{"compound": "W3Mo2S10", "space_group": "Cm", "system": "sheet, 1 layer", "method": "N12", "conduction band minimum below the vacuum level [eV]": 3.96}
{"compound": "KLiHfCl6", "space_group": "P-31c", "method": "r2SCAN+rVV10", "frequency of the highest phonon mode [cm-1]": 353, "highest longitudinal-optic mode frequency at the Brillouin zone centre [cm-1]": 353, "arithmetic mean of the phonon frequencies [cm-1]": 162, "Debye temperature from the mean phonon frequency [K]": 312, "width of the widest forbidden frequency range between phonon bands [cm-1]": 12, "zero-point energy [meV/atom]": 30.2}
{"compound": "Ti4Au2CN", "space_group": "P-3m1", "method": "r2SCAN", "reflectivity (450 nm) [%]": 48, "reflectivity (550 nm) [%]": 49, "reflectivity (633 nm) [%]": 51, "reflectivity (650 nm) [%]": 51}
{"compound": "GaAlCl4", "space_group": "Pnna", "method": "r2SCAN+rVV10", "modulus of rigidity [GPa]": 7.1, "elastic modulus (E) [GPa]": 18.6, "Poisson ratio": 0.31, "density [g/cm³]": 2.52, "bulk modulus of elasticity [GPa]": 15.8, "universal anisotropy": 0.95}
{"compound": "CsFe2P5O16", "space_group": "Pc", "method": "r2SCAN+U", "B/G": 1.48, "longitudinal speed of sound [km s⁻¹]": 5.52, "shear sound velocity [km s⁻¹]": 3.29, "Debye velocity [km s⁻¹]": 3.65, "Debye temperature [K]": 448, "minimum lattice thermal conductivity [W/m·K]": 1.1}
{"compound": "Nb3As2Te2", "space_group": "R3m", "method": "r2SCAN with the coupling to phonons", "γ (r2SCAN) [mJ/(mol K²)]": 16.90}
{"compound": "SmGa2", "space_group": "P6/mmm", "method": "r2SCAN", "intraband plasma frequency [eV]": 4.65, "√⟨v_F²⟩ [×10⁵ m/s]": 6.84, "product of electrical resistivity ρ and carrier mean free path λ [×10⁻¹⁶ Ω m²]": 16.1, "smallest intraband plasma frequency [eV]": 4.17, "largest principal value of ω_p [eV]": 4.88, "ρλ along the most favorable axis [×10⁻¹⁶ Ω m²]": 15.1}
{"compound": "ZrGe (001)/AgGaTe2 (110)", "method": "r2SCAN+rVV10", "remark": "this method failed a lab check: work of separation", "interfacial work of separation [J/m2]": 1.09}